Simulation summary

SbB3P2As2 in P3m1, #156 by rev-vdW-DF2 => cell volume V (8 atoms) 126.1 Å³
SnGe3I8 in R-3m by LDA => cell volume V (hexagonal axes) 1265 Å³, number of atoms in the cell 36, volume per atom 35.15 Å³
bcc iron by PBEsol => cell volume V 21.81 Å³, number of atoms in the cell 2
SrYF5 in C2/c by HSE06 => cell volume V (28 atoms) 385.8 Å³, volume per atom 13.78 Å³
Dy2Au2In in P4/mbm by r²SCAN => cell volume V 231.3 Å³, number of formula units Z 2
Co2In3 in P-3m1, #164 by r²SCAN => cell volume V 89.22 Å³, number of atoms in the cell 5, volume per atom 17.84 Å³
Cr3WSb8 in P422 by PET-OMat-S (machine-learned potential) => cell volume V 248.1 Å³, number of formula units Z 1
SrIrH7 in Cmcm, #63 by r2SCAN+rVV10 => cell volume V (Z = 4) 348.1 Å³, volume per atom 9.670 Å³
V4ZnAlC2 in P-6m2, #187 by r²SCAN => cell volume V 94.78 Å³, number of atoms in the cell 8
Y2Ni3CuP4 in P-4m2, #115 by r²SCAN => cell volume V 144.5 Å³, number of atoms in the cell 10, volume per atom 14.45 Å³
BaSr2Zr2SnO9 in Cmmm, #65 by rigid-ion Morse (force field) => cell volume V (Z = 2) 427.2 Å³
Ta2S8ICl in C2, #5 by rev-vdW-DF2 => cell volume V 568.2 Å³, number of formula units Z 2
Zr5VN6 in C2/m, #12 by optB88-vdW => cell volume V 283.5 Å³, number of formula units Z 2
BiTe3 in R3m, #160 by PBE+D4 => cell volume V (hexagonal axes, 12 atoms) 388.2 Å³
Ga5P4Bi in R3m, #160 by LDA => cell volume V (hexagonal axes, 30 atoms) 649.1 Å³, volume per atom 21.64 Å³
GaS (gallium(II) sulfide) in Fm-3m, #225 by optB88-vdW => cell volume V 149.1 Å³, number of atoms in the cell 8